Calculated properties

## h-zirconium ruthenium phosphide [P-62m, No. 189]
DFT (r2SCAN) results
mean phonon frequency (Zr): 169 cm-1
mean phonon frequency (Ru): 161 cm-1
mean phonon frequency (P): 312 cm-1

## AuCuS [Cmcm, No. 63]
DFT (r2SCAN) results
mean phonon frequency (Cu): 128 cm-1
mean phonon frequency (Au): 82 cm-1
mean phonon frequency (S): 310 cm-1

## La₆O₁₂Rh [R-3, No. 148]
DFT (r2SCAN) results
mean phonon frequency (La): 135 cm-1
mean phonon frequency (Rh): 246 cm-1
mean phonon frequency (O): 351 cm-1

## YScO3 [P63cm]
DFT (r2SCAN) results
mean phonon frequency (Y): 188 cm-1
mean phonon frequency (Sc): 302 cm-1
mean phonon frequency (O): 415 cm-1

## LaO₆PdSb [P312, No. 149]
DFT (r2SCAN) results
mean phonon frequency (La): 119 cm-1
mean phonon frequency (Pd): 272 cm-1
mean phonon frequency (Sb): 235 cm-1
mean phonon frequency (O): 448 cm-1

## eulytite (bismuth orthosilicate)
DFT (r2SCAN) results
mean phonon frequency (Bi): 110 cm-1
mean phonon frequency (Si): 580 cm-1
mean phonon frequency (O): 449 cm-1

## calcium antimonide [P-3m1, No. 164]
r2SCAN+rVV10 results
mean phonon frequency (Ca): 155 cm-1
mean phonon frequency (Sb): 96 cm-1

## Cu2MgSiSeS3 [Cm]
DFT (r2SCAN) results
mean phonon frequency (Cu): 115 cm-1
mean phonon frequency (Mg): 241 cm-1
mean phonon frequency (Si): 375 cm-1
mean phonon frequency (Se): 161 cm-1
mean phonon frequency (S): 275 cm-1

## C₃H₆LiO₇P [P-1, No. 2]
r2SCAN+rVV10 results
mean phonon frequency (Li): 419 cm-1
mean phonon frequency (H): 1644 cm-1
mean phonon frequency (C): 882 cm-1
mean phonon frequency (P): 632 cm-1
mean phonon frequency (O): 500 cm-1

## O₃Rb₂Sn₂ [R-3m, No. 166]
DFT (r2SCAN) results
mean phonon frequency (Rb): 80 cm-1
mean phonon frequency (Sn): 153 cm-1
mean phonon frequency (O): 320 cm-1

## In₆S₂Se₃ [R-3m, No. 166]
r2SCAN+rVV10 results
mean phonon frequency (In): 83 cm-1
mean phonon frequency (Se): 121 cm-1
mean phonon frequency (S): 164 cm-1

## zinc nitrate [R-3, No. 148]
DFT (r2SCAN) results
mean phonon frequency (Zn): 148 cm-1
mean phonon frequency (N): 947 cm-1
mean phonon frequency (O): 501 cm-1

## F₉MoOSb [P2₁/c, No. 14]
r2SCAN+rVV10 results
mean phonon frequency (Mo): 281 cm-1
mean phonon frequency (Sb): 243 cm-1
mean phonon frequency (O): 471 cm-1
mean phonon frequency (F): 325 cm-1

## Li₅O₆Tc [C2/m, No. 12]
DFT (r2SCAN) results
mean phonon frequency (Li): 361 cm-1
mean phonon frequency (Tc): 269 cm-1
mean phonon frequency (O): 440 cm-1

## Ca2P2Se6 [P21/c]
DFT (r2SCAN) results
mean phonon frequency (Ca): 137 cm-1
mean phonon frequency (P): 387 cm-1
mean phonon frequency (Se): 133 cm-1

## CaZr2TeO8 [Cmmm]
DFT (r2SCAN) results
mean phonon frequency (Ca): 252 cm-1
mean phonon frequency (Zr): 217 cm-1
mean phonon frequency (Te): 260 cm-1
mean phonon frequency (O): 440 cm-1

## Mn₂S₄Zn [Fd-3m, No. 227]
DFT (r2SCAN) results
mean phonon frequency (Zn): 141 cm-1
mean phonon frequency (Mn): 184 cm-1
mean phonon frequency (S): 225 cm-1

## Al₂BiP [I-42d, No. 122]
r2SCAN+rVV10 results
mean phonon frequency (Al): 284 cm-1
mean phonon frequency (Bi): 87 cm-1
mean phonon frequency (P): 286 cm-1

## Cd₃HgO₄ [Pmn2₁, No. 31]
DFT (r2SCAN) results
mean phonon frequency (Hg): 66 cm-1
mean phonon frequency (Cd): 118 cm-1
mean phonon frequency (O): 376 cm-1

## AuCu3-type LaPd₃
DFT (r2SCAN) results
mean phonon frequency (La): 115 cm-1
mean phonon frequency (Pd): 105 cm-1

## Li5Pt2H9 [I4/mcm]
DFT (r2SCAN) results
mean phonon frequency: 700 cm-1
Debye temperature of the mean phonon frequency: 1343 K
widest phonon gap: 472 cm-1
zero point energy: 130.2 meV/atom
isochoric specific heat at 298 K: 0.524 J/(g K)

## rock-salt holmium monoselenide
DFT (r2SCAN) results
mean phonon frequency (Ho): 85 cm-1
mean phonon frequency (Se): 163 cm-1

## BaC₈N₈Pt₂Rb₂ [P4/mmm, No. 123]
DFT (r2SCAN) results
mean phonon frequency (Rb): 60 cm-1
mean phonon frequency (Ba): 88 cm-1
mean phonon frequency (Pt): 121 cm-1
mean phonon frequency (C): 733 cm-1
mean phonon frequency (N): 513 cm-1

## WO2F [C2/c]
r2SCAN+U results
mean phonon frequency (W): 199 cm-1
mean phonon frequency (O): 447 cm-1
mean phonon frequency (F): 307 cm-1

## BaAs2O6 [P63/mcm]
DFT (r2SCAN) results
mean phonon frequency (Ba): 105 cm-1
mean phonon frequency (As): 316 cm-1
mean phonon frequency (O): 496 cm-1

## Ca₂K₃Te₆U [C2/m, No. 12]
r2SCAN+rVV10 results
mean phonon frequency (K): 112 cm-1
mean phonon frequency (Ca): 159 cm-1
mean phonon frequency (U): 100 cm-1
mean phonon frequency (Te): 89 cm-1

## BaLaNO [Pca2₁, No. 29]
DFT (r2SCAN) results
mean phonon frequency (Ba): 98 cm-1
mean phonon frequency (La): 129 cm-1
mean phonon frequency (O): 262 cm-1
mean phonon frequency (N): 344 cm-1

## D022 Ni₃V
DFT (r2SCAN) results
mean phonon frequency (V): 225 cm-1
mean phonon frequency (Ni): 208 cm-1

## SeTe₂ [P6₃mc, No. 186]
r2SCAN+rVV10 results
mean phonon frequency (Te): 94 cm-1
mean phonon frequency (Se): 104 cm-1

## hafnium selenite [P2₁/c, No. 14]
DFT (r2SCAN) results
mean phonon frequency (Hf): 152 cm-1
mean phonon frequency (Se): 262 cm-1
mean phonon frequency (O): 429 cm-1

## BBa₃O₃Sb [P6₃/mmc, No. 194]
r2SCAN+rVV10 results
mean phonon frequency (Ba): 92 cm-1
mean phonon frequency (Sb): 90 cm-1
mean phonon frequency (B): 862 cm-1
mean phonon frequency (O): 424 cm-1

## wadeite-type O₉Rb₂Si₃Sn
DFT (r2SCAN) results
mean phonon frequency (Rb): 82 cm-1
mean phonon frequency (Sn): 219 cm-1
mean phonon frequency (Si): 596 cm-1
mean phonon frequency (O): 500 cm-1